DFT results

| compound | space group | theory | remark | result |
|---|---|---|---|---|
| Al$_2$In$_2$PSb$_3$ | Pmm2 | DFT-PBEsol | - | unit cell volume 234.3 Å³; number of formula units Z 1 |
| MnZn | Pm-3m | DFT-r2SCAN | not the ground state; doubtful | unit cell volume (Z = 1) 28.72 Å³ |